Computed values

Within DFT-r2SCAN, FeSc24Se23S24 (space group No. 1) is found to have a unit cell volume (Z = 1) of 1530 Å³ and a volume per atom of 21.25 Å³.
the Ca-La-Mg compound CaLa2Mg6 (space group No. 191) was studied in DFT-r2SCAN, where its unit cell volume (9 atoms) equals 258.0 Å³ and its volume per atom equals 28.67 Å³.
Within DFT-r2SCAN, Sc2Ni5As3 (scandium nickel arsenide) (space group No. 36) is found to have a cell volume V of 553.2 Å³ and a number of formula units Z of 4.
anti-K2NiF4-type Ca4As2O was studied in DFT-PBEsol, where its conventional cell volume (14 atoms) equals 309.0 Å³.
Within DFT-PBEsol, Sc3BSn (space group No. 221) is found to have a volume of the conventional unit cell of 97.62 Å³ and a number of atoms in the cell of 5.
Within PET-OMat-S (machine-learned potential), WMo2Cr (space group P4mm) is found to have a volume of the conventional unit cell of 59.50 Å³ and a number of atoms in the cell of 4.
Within r2SCAN+rVV10, Cs2PtCl2F4 (space group I4/mmm) is found to have a unit cell volume (18 atoms) of 390.6 Å³ and a volume per atom of 21.70 Å³.
C15 LaPt2 (space group Fd-3m) was studied in rVV10, where its unit-cell volume (24 atoms) equals 503.9 Å³ and its volume per atom equals 21.00 Å³.
Within DFT-r2SCAN, CaMgSc4S8 (calcium magnesium scandium sulfide) (space group No. 160) is found to have a unit cell volume (hexagonal axes, Z = 3) of 962.2 Å³.
Within MACE-MPA-0 (machine-learned potential), cristobalite silicon(IV) oxide (space group No. 92) is found to have a unit-cell volume of 186.1 Å³ and a number of formula units Z of 4.
the Ca-In-Al compound Ca2In8Al (space group No. 123) was studied in DFT-r2SCAN, where its volume of the unit cell equals 282.9 Å³, its number of formula units Z equals 1 and its volume per atom equals 25.72 Å³.
the Yb-Pd-Li compound YbPdLi4 (space group No. 216) was studied in DFT-PBEsol, where its cell volume (Z = 4) equals 416.9 Å³.
La4ZnIn (space group P4/mmm) was studied in DFT-r2SCAN, where its unit cell volume (6 atoms) equals 188.6 Å³.
Within DFT-HSE06, Na2BePbP2 (space group P3m1) is found to have a volume of the conventional unit cell of 131.2 Å³, a number of atoms in the cell of 6 and a volume per atom of 21.87 Å³.
Within MACE-MPA-0 (machine-learned potential), Sn3GeSi2N8 (space group No. 6) is found to have a unit cell volume of 193.5 Å³, a number of formula units Z of 1 and a volume per atom of 13.82 Å³.
ordered CaHf0.5Ti0.5O3 (space group No. 124) was studied in DFT-PBEsol, where its cell volume equals 238.8 Å³ and its number of atoms in the cell equals 20.
Within DFT (LDA), Ga2AlP2N (space group No. 119) is found to have a cell volume V (Z = 2) of 201.7 Å³.
Within DFT-PBE, the W-Pt compound WPt (space group No. 123) is found to have a unit-cell volume of 31.16 Å³ and a number of atoms in the cell of 2.
Fr2ZnCdSb2 (francium zinc cadmium antimonide) (space group No. 38) was studied in LC-ωPBE, where its cell volume V equals 460.0 Å³, its number of formula units Z equals 2 and its volume per atom equals 38.33 Å³.
RbIF2 (space group No. 194) was studied in PBEsol+D3(BJ), where its cell volume (Z = 2) equals 219.8 Å³.
cubic CsPbF3 (space group Pm-3m) was studied in DFT-PBEsol, where its unit cell volume equals 111.1 Å³ and its number of atoms in the cell equals 5.
Within DFT-r2SCAN, the Mn-Fe-Pt-Ni compound Mn2Fe2PtNi3 (space group No. 12) is found to have a cell volume V (16 atoms) of 197.6 Å³.
Within optB88-vdW, Ba4CaTe5 (space group R-3m) is found to have a unit cell volume (hexagonal axes) of 1236 Å³, a number of formula units Z of 3 and a volume per atom of 41.20 Å³.
Within DFT (LDA), RbAlSbH (space group No. 156) is found to have a volume of the unit cell (4 atoms) of 99.30 Å³ and a volume per atom of 24.83 Å³.
Within DFT-r2SCAN, Nb4C3 (niobium carbide) (space group No. 221) is found to have a unit cell volume of 87.99 Å³ and a number of atoms in the cell of 7.
InTaO4 (indium orthotantalate) (space group No. 12) was studied in r2SCAN+D3(BJ), where its cell volume V equals 339.8 Å³, its number of formula units Z equals 4 and its volume per atom equals 14.16 Å³.
BaPdInSi2 (space group I4mm) was studied in DFT-HSE06, where its cell volume (10 atoms) equals 223.4 Å³ and its volume per atom equals 22.34 Å³.
fcc elemental tantalum was studied in spline MEAM (force field), where its unit cell volume (4 atoms) equals 77.80 Å³ and its volume per atom equals 19.45 Å³.
Within DFT-r2SCAN, TbInSiO5 (space group No. 19) is found to have a volume of the conventional unit cell of 417.9 Å³, a number of atoms in the cell of 32 and a volume per atom of 13.06 Å³.
Within SevenNet-l3i5 (machine-learned potential), SnPbGeSiO8 (space group P2) is found to have a cell volume (12 atoms) of 131.3 Å³ and a volume per atom of 10.94 Å³.
Within DFT-r2SCAN, Y3PdSi3 (yttrium palladium silicide) (space group No. 12) is found to have a conventional cell volume (Z = 4) of 573.7 Å³.
the Li-Ru-Sn compound LiRuSn4 (space group No. 140) was studied in SevenNet-l3i5 (machine-learned potential), where its conventional cell volume (Z = 4) equals 509.2 Å³ and its volume per atom equals 21.22 Å³.